r2SCAN run on RbGdMo2O8 in P-3m1 finished: cell volume (Z = 1) = 242.4 Å³, volume per atom = 20.20 Å³